First-principles data

According to PET-MAD corrected by r2SCAN, by classical dynamics at 300 K, C49 zirconium disilicide (temperature: 1600) has a linear thermal expansion coefficient at 300 K from molecular dynamics with a DFT-corrected potential of 10.2 ppm/K.